First-principles data

At the r²SCAN level, Ca2PtCu3Al4 (P-4m2) shows a worst-axis resistivity scaling figure of merit ρ0 × λ of 25.0 ×10⁻¹⁶ Ω m².
At the r²SCAN level, CaB2C2 (No. 140) (at 300 K) shows a median phonon MFP for thermal transport of 26 nm, a median heat-carrier speed of 6.7 km s⁻¹ and a median lifetime of heat-carrying phonons of 5.9 ps.
According to r2SCAN+U, La2Ni2O5 (P42/m) (at 600 K) has a phonon frequency below which 50% of the heat is carried for a grain size of 100 nm of 81 cm^-1 and a phonon frequency below which 90% of the heat is carried for a grain size of 100 nm of 329 cm^-1.
At the r²SCAN level, La2ScPd9 (No. 123) shows a mean Bader atomic volume of lanthanum of 18.0 Å^3, a mean Bader atomic volume of scandium of 10.1 Å^3 and a mean Bader atomic volume of palladium of 18.3 Å^3.
According to HSE06 + SOC, p-type transport in Y3CuSiS7 (No. 173) has a maximum power factor per unit relaxation time (PF/τ) at 300 K of 6.8 ×10¹⁰ W/(m K² s), a maximum power factor per unit relaxation time (PF/τ) at 600 K of 12 ×10¹⁰ W/(m K² s) and a maximum power factor per unit relaxation time (PF/τ) at 900 K of 13 ×10¹⁰ W/(m K² s).
According to PBEsol, SrRhSn (P4/nmm) has a GH of 28.52 GPa, a Hill Young's modulus EH of 72.43 GPa, an elastic stiffness constant C11 of 99.83 GPa, an elastic stiffness constant C12 of 36.39 GPa, an elastic stiffness constant C13 of 34.98 GPa and an elastic stiffness constant C33 of 68.27 GPa.
According to r²SCAN, OsAl2 (I4/mmm) (at 600 K) has a cubic force at classical thermal amplitudes (% of harmonic) of 15, a four-phonon share of heat-carrying phonon scattering in per cent of 6 and a percentage contribution of tunneling to thermal conductivity of 1.
According to r²SCAN, the (0001) surface of Mn6GeSi (P-6m2) has a surface energy per unit area of 1.4 J m-2.
According to HSE06 + SOC, BaCdSbF (No. 129) has an undoped electrical conductivity over relaxation time along the a axis at 600 K of 0.014 ×10¹⁸ per Ω m s, an undoped electrical conductivity over relaxation time along the a axis at 900 K of 0.20 ×10¹⁸ per Ω m s, a c-axis electrical conductivity per relaxation time σ/τ of the undoped material at 600 K of 0.00043 ×10¹⁸ per Ω m s and a c-axis electrical conductivity per relaxation time σ/τ of the undoped material at 900 K of 0.0046 ×10¹⁸ per Ω m s.
At the r²SCAN level, the (110) surface of AlTiN2 (P4/mmm) (ending in AlTiN2 over AlTiN2) shows a work function of 2.4 eV.
According to r²SCAN, ScOF (Pnma) has a modulus of the oxygen nuclear quadrupole coupling e²Qq/h of 0.315 MHz, a max. NQR freq. (O) of 0.093 MHz, a Vzz at the F nucleus of -2.37 ×10²¹ V/m² and a (Vxx − Vyy)/Vzz at the F site of 0.11.
At the PBEsol level, Zn3AgCu2 (No. 123) (remark: without LO-TO splitting) shows a highest phonon wavenumber at q = 0 (without LO–TO splitting) of 215 cm^-1.
At the r²SCAN level, Y4MgPdZn2 (No. 166) shows a volume per atom of 23 Å3/atom.
According to r²SCAN, Pt2ThO4 (No. 88) has an enthalpy of formation of -2.0 eV/atom.
At the r²SCAN level, Ca2MnPd3Ge4 (P-4m2) (remark: metallic, and in good metals electrons carry most of the heat) shows a K/G of 3.20, a P-wave velocity VP of 4.44 km s⁻¹, a vt of 2.08 km s⁻¹, a mean sound velocity vm of 2.35 km s⁻¹, a characteristic Debye temperature Θ of 262 K and a minimum lattice thermal conductivity of 0.68 W/mK.
At the r²SCAN level, InGaIrO6 (No. 163) (at 300 K) shows an upper cut-off frequency enclosing 50% of the integrated spectral thermal conductivity κ(ω) of 64 cm^-1 and an upper cut-off frequency enclosing 90% of the integrated spectral thermal conductivity κ(ω) of 130 cm^-1.
According to PBEsol, BaCdSiS4 (Ama2) has a K0 of 37 GPa.
At the r2SCAN+rVV10 level, Hf2NbTe2 (I4/mmm) shows a worst-axis resistivity scaling figure of merit ρ0 × λ of 57.6 ×10⁻¹⁶ Ω m².
At the r2SCAN+rVV10 with HSE06 band edges level, sulfur replacing selenium (S_Se) in InSiSe3 (No. 162) (in the growth that favours it most) shows an energy of defect formation with the Fermi level at the gap centre of 0.10 eV.
According to r2SCAN + SOC, electrons in Sr2V2O7 (C2/m) has a maximum power factor per unit relaxation time (PF/τ) at 300 K of 15 ×10¹⁰ W/(m K² s), a maximum power factor per unit relaxation time (PF/τ) at 600 K of 17 ×10¹⁰ W/(m K² s) and a maximum power factor per unit relaxation time (PF/τ) at 900 K of 15 ×10¹⁰ W/(m K² s).
At the r²SCAN level, La3Ag6In5 (Immm) shows a mean net atomic charge of La from Bader analysis of 1.48 e, a mean net atomic charge of Ag from Bader analysis of -0.57 e and a mean net atomic charge of In from Bader analysis of -0.21 e.
At the r2SCAN+rVV10 shifted to the HSE06 gap level, NaNd4N2I7 (Pna21) shows a refractive index extrapolated to infinite wavelength of 2.21, an ion-clamped dielectric constant of 4.87, an optical constant n at 589 nm of 2.30, a long-wavelength refractive-index anisotropy of 0.072, a refractive-index anisotropy at 589 nm of 0.088 and an Abbe's number of 17.
According to AM05, KAlO2 (No. 33) (on the lattice of AgAlO2) has a calculated direct gap Eg,dir of 4.766 eV.
According to r2SCAN with HSE06 band edges, zirconium replacing yttrium (Zr_Y) in alpha-YSF (No. 129) (remark: further charges may be stable) has an unpaired electron count at charge +1 of 0.00 and an unpaired electron count at charge 0 of 1.
According to r2SCAN with the gap of HSE06, with independent particles, CaRuO4 (No. 2) has a film extinction coefficient at 248 nm of 0.85 and a real part of the film's complex refractive index at 248 nm of 2.28.
According to r²SCAN, SrBiCuOSe2 (No. 11) has a K0 of 52 GPa.
According to r²SCAN, ZnGe12Si16P3 (No. 1) has an unscreened plasma frequency of 1.55 eV, an rms Fermi velocity ⟨v_F²⟩^(1/2) of 3.56 ×10⁵ m/s, an interconnect figure of merit ρλ of 78.8 ×10⁻¹⁶ Ω m², a smallest principal plasma frequency of 0.92 eV, a maximum Drude plasma frequency of 2.28 eV and a product of bulk resistivity and mean free path (ρ0λ) along the optimal axis of 40.3 ×10⁻¹⁶ Ω m².
According to r²SCAN, a neutral hafnium monovacancy (V_Hf) in Hf2TiO6 (No. 136) has a change in net magnetic moment per vacancy of 0.00 Bohr magnetons.
At the r2SCAN+U level, quadruple perovskite YMn3Al4O12 (at 600 K) shows a phonon frequency below which 50% of the heat is carried for a grain size of 100 nm of 112 cm^-1 and a phonon frequency below which 90% of the heat is carried for a grain size of 100 nm of 481 cm^-1.
According to r2SCAN+rVV10, GeP (No. 36) has a mh* (DOS) of 1.1 mₑ, a hole effective density of states (Nv) at 300 K of 2.7e+19 cm^-3 and a VB1–VB2 splitting of 0.28 eV.
At the r²SCAN level, BaPbNbVO6 (No. 216) shows a magnetic moment of 0.0 μB/atom.
According to r2SCAN+U, CsV2WO8 (No. 164) has a spin polarisation of the current of 100 %.